With TPSS, we obtain for trigonal Hf2CaBa3S8 in P-3m1 (remark: doubtful: it includes the strain energy of another functional's geometry) a formation energy of -1.85 eV per atom.
With HSE, we obtain for tetragonal AuTaHf in P4/nmm a formation energy of -0.35 eV per atom.
Calculations on monoclinic Sr4GeN4 in P21/c with r²SCAN yield a formation energy of -0.79 eV per atom.
With r2SCAN+D3, we obtain for NaFeO2 in Pna21 a formation energy of -1.81 eV per atom. Experiment gives it a formation enthalpy of -698.3 kJ/mol (orthorhombic, 298 K).
With HSE, we obtain for tetragonal Ti3ZrGe2 in I4mm (remark: doubtful: it includes the strain energy of another functional's geometry) a formation energy of -0.69 eV per atom.
Calculations on Cr3Si-type trimolybdenum silicide with MS2 yield a formation energy of -0.26 eV per atom. Experimentally, it has a formation enthalpy of -125.2 kJ/mol (single crystal, 298 K).
With r²SCAN, we obtain for monoclinic YLa3GePTe2 in Pm a formation energy of -1.68 eV per atom.
With r2SCAN+rVV10, we obtain for trigonal CuGe2Sb2 in P-3m1 a formation energy of 0.04 eV per atom.
Calculations on orthorhombic In2AlN2P in Imm2 with SevenNet-l3i5 (machine-learned potential) yield a formation energy of -0.27 eV per atom.
With LDA, we obtain for cubic SnCd6SiNF in F-43m (remark: doubtful: it includes the strain energy of another functional's geometry) a formation energy of 0.17 eV per atom.
Calculations on tetragonal Li3NbO4 (lithium orthoniobate) in I-42m with HSE yield a formation energy of -2.47 eV per atom.
With r²SCAN, we obtain for orthorhombic Al2Ni2TaHf in Cmc21 a formation energy of -0.51 eV per atom.